[r2SCAN meta-GGA] SiBr₂Cl (space group C2/m): volume of the conventional unit cell (16 atoms) = 557.3 Å³, volume per atom = 34.83 Å³
[DFT-LDA] orthorhombic CaCl2 (space group Pnnm): volume of the conventional unit cell (6 atoms) = 154.0 Å³, volume per atom = 25.66 Å³
[DFT-LDA] Ru₃WO₈ (space group Immm): volume of the conventional unit cell (Z = 2) = 249.0 Å³
[r2SCAN meta-GGA] BaV4C4 (space group P-42m): volume of the conventional unit cell = 128.6 Å³, number of atoms in the cell = 9